- Cu₁₃MoSi₃S₁₆ [P-43n, #218]: r2SCAN Vzz(Mo) 0.00 ×10²¹ V/m², Vzz(Si) 0.17 ×10²¹ V/m², Si-site field-gradient asymmetry parameter 0.00
- CsNaZnBr₄ [P2₁/m, #11]: r2SCAN+rVV10 Vzz(Cs) -4.12 ×10²¹ V/m², Cs-site field-gradient asymmetry parameter 0.75, Cs quadrupolar coupling magnitude 0.342 MHz, highest zero-field quadrupole resonance frequency of the Cs nuclei 0.069 MHz, Vzz(Na) -0.63 ×10²¹ V/m², Na-site field-gradient asymmetry parameter 0.22